DFT results

When BaSrCa2 [Cmcm] is calculated with r2SCAN meta-GGA (remark: metallic, and in good metals electrons carry most of the heat), the B/G is 1.64, the longitudinal wave velocity is 3.12 km/s, the transverse elastic wave velocity vt is 1.81 km/s, the Debye sound velocity vD is 2.01 km/s, the Debye temperature (ΘD) is 160 K and the κ_min is 0.27 W/(m K).